Simulation summary

We ran r2SCAN+rVV10 on orthorhombic iron monoantimonide (Pmma) and found that its net moment is 1.3 μB/atom. We ran r2SCAN on tetragonal Li₂₂BeCl₂₄ (P-42m) and found that its density is 1.74 g/cm³, its energy above competing phases is 7 meV/atom and its cohesive energy is 3.52 eV/atom. When positive charge carriers (holes) in trigonal sodium hexafluorotitanate (P321) is calculated with r2SCAN+SOC (remark: The holes are so heavy that they may hop rather than move in bands, which the calculation assumes), the Seebeck coefficient at 900 K (doping 1e+18 per cm³) is 942 μV/K, the Seebeck coefficient at 900 K (doping 1e+19 per cm³) is 744 μV/K, the Seebeck coefficient at 900 K (doping 1e+20 per cm³) is 546 μV/K and the Seebeck coefficient at 900 K (doping 1e+21 per cm³) is 348 μV/K. When monoclinic CaPt₂Si₃ (C2/m) is calculated with r2SCAN, the unscreened plasma energy of free electrons is 3.57 eV, the least unscreened plasma energy over polarisations is 1.59 eV, the lowest plasmon is 17.96 eV, the sunlight absorbed by an opaque piece is 43 %, the daylight through a 10 nm film is 24 % and the width of hyperbolic range is 0.00 eV. When conduction electrons in rhombohedral NaScS₂ (R-3m) is calculated with HSE06+SOC, the Seebeck coefficient at 900 K (doping 1e+18 per cm³) is -714 μV/K, the Seebeck coefficient at 900 K (doping 1e+19 per cm³) is -516 μV/K, the Seebeck coefficient at 900 K (doping 1e+20 per cm³) is -320 μV/K and the Seebeck coefficient at 900 K (doping 1e+21 per cm³) is -144 μV/K. We ran r2SCAN on tetragonal calcium disilicide (I4₁/amd) and found that its resistivity times mean free path along worst axis is 31.2 ×10⁻¹⁶ Ω m². We ran r2SCAN on BaAu6Si2 (P4/mmm) and found that its width of hyperbolic range is 0.00 eV and its mean interband ε2 from 800 to 2500 nm is 33. When monoclinic CuGeSiP₃ (Cm) (at a temperature of 300 K) is calculated with r2SCAN, the lattice thermal conductivity (a) is 26 W/(m K), the lattice thermal conductivity (b) is 34 W/(m K) and the lattice thermal conductivity (c) is 24 W/(m K). We ran r2SCAN on monoclinic Ca₅MnP₄ (Cm) and found that its electron density of states mass is 0.69 m_e, its effective density of conduction states at 300 K is 1.4e+19 per cm³, its distance to the next conduction band of its spin is 0.26 eV, its hole mass is 2.9 m_e, its hole density of states mass is 4.4 m_e and its effective density of valence states at 300 K is 2.3e+20 per cm³. We ran r2SCAN+rVV10 on orthorhombic Sr₃TaAs₃O (Pnma) and found that its bulk modulus is 50 GPa. When BaSr3Pd (Pm-3m) is calculated with AM05 (remark: without LO-TO splitting), the top optical phonon is 146 cm-1. When GeTeS (P-4) is calculated with r2SCAN+rVV10, the density is 4.54 g/cm³, the energy above competing phases is 20 meV/atom and the cohesive energy is 3.42 eV/atom. In the lab, GeTeS (α) shows a density of 5.1 g/cm³. We ran PBEsol on Ba2Sr2P2O (I4/mmm) (+2% biaxial strain in the (001) plane, other dimensions held) and found that its lowest optical phonon at the zone centre (negative if imaginary) is 35.42 cm⁻¹. We ran r2SCAN+rVV10 on trigonal MgSb₂SiTe₆ (P-3) and found that its density is 5.74 g/cm³, its energy above competing phases is 59 meV/atom, its cohesive energy is 2.98 eV/atom and its states at Fermi level is 0.58 per eV per atom. We ran r2SCAN+rVV10 on monoclinic Mn₂ZrTe₄ (C2/m) and found that its mean Bader charge (Mn) is 0.96 e, its mean Bader charge (Zr) is 1.73 e and its mean Bader charge (Te) is -0.91 e. When substitutional iridium on the strontium site in tetragonal strontium molybdate (substituted fraction x = 1/4) is calculated with PBEsol, the net spin moment of the cell is 1 μB and the largest spin moment on one atom is 0.521 μB. When the Ga0.375Al0.625N–AlN heterointerface, strained to Ga0.375Al0.625N (10−10) is calculated with HSE06+SOC (remark: this method failed a lab check: barrier for holes), the hole barrier from the first layer into the second is 0.370 eV. When trigonal trirubidium heptaphosphide (P-3) is calculated with r2SCAN+rVV10, with faces that a learned potential relaxed and DFT didn't, the formation energy of a 5 nm particle, from slabs that a learned potential relaxed and DFT didn't is -0.426 eV per atom. When a titanium interstitial defect in a-WO₃ (mean of the individual site values) is calculated with r2SCAN (remark: the same calculation in HSE06 failed its lab check; a learned potential made the glass), the transition level above valence band (+4/+3) is 2.20 eV. When AlCrO3 (R3c) (ion: O, by: vacancy, directions: 3) is calculated with HSE06 (on a learned potential's structures, which DFT didn't relax again where its forces were small, with any size correction from that potential's own relaxations, and in HSE06's lattice) (remark: here with no correction for the supercell's size), the migration barrier for O by vacancies in all three directions, by HSE06 is 1.27 eV. We ran r2SCAN on zinc-blende ZnS and found that its specific heat at 300 K is 0.465 J/(g K). When trigonal Ba₃Hf₂ZrO₉ (P-3m1) is calculated with r2SCAN, the highest polar longitudinal frequency is 791 cm-1. We ran r2SCAN with HSE06 band edges on substitutional fluorine on the tellurium site in zinc-blende beryllium telluride and found that its transition level above valence band (+1/0) is 1.80 eV, its transition level below conduction band (+1/0) is 0.89 eV, its transition level above valence band (0/-1) is 1.81 eV, its transition level below conduction band (0/-1) is 0.89 eV, its transition level above valence band (-1/-2) is 2.01 eV and its transition level below conduction band (-1/-2) is 0.69 eV. We ran r2SCAN+U+rVV10 on trigonal CsGe₂VBr₈ (P-3) and found that its volume is 31 Å³/atom. When monoclinic Na₂Sc₂ZrSe₆ (C2/m) is calculated with r2SCAN+rVV10, the energy above hull is 6 meV/atom, the cohesive energy is 4.75 eV/atom and the density is 4.34 g/cm³. We ran r2SCAN+rVV10 on a PdCoO₂(01-12) (R-3m)/ZnO(10-10) (P6₃mc) stack and found that its shortest distance across is 1.96 Å and its interface dipole is -0.0561 eV. We ran optB88-vdW on I substituting for Se in Ba4BiSe2 (I41/amd) (1 in 8) and found that its density of states within about 0.4 eV of the Fermi level is 0.704 states/eV per atom. When monoclinic TlCa₂PuBr₈ (P2/m) is calculated with HSE06, the calculated least direct gap is 2.65 eV. When ZrCl (R-3m) is calculated with r2SCAN+rVV10, the reflectance (450 nm) is 39 %, the reflectance (550 nm) is 34 %, the reflectance (633 nm) is 33 % and the reflectance (650 nm) is 33 %. When tetragonal CaRh₄Zn₈ (I4/mmm) is calculated with r2SCAN, the bulk modulus is 120 GPa. When Lu3O2F5 (Pnma) is calculated with HSE06, the calculated least direct gap is 7.29 eV, the calculated band gap with spin-orbit coupling is 7.28 eV and the calculated least direct gap with spin-orbit coupling is 7.28 eV. When rhombohedral In₅Ga₂P₃Sb₄ (R3m) is calculated with PBEsol (remark: metallic, and in good metals electrons carry most of the heat; the lattice part leaves out scattering by electrons, so may be too high), the lowest optical phonon at the zone centre (negative if imaginary) is 22.05 cm⁻¹, the mean lattice thermal conductivity at 300 K is 3.913 W/(m K), the lattice thermal conductivity along the c axis at 300 K is 3.211 W/(m K) and the mean lattice thermal conductivity at 300 K with a single isotope of each element is 3.925 W/(m K).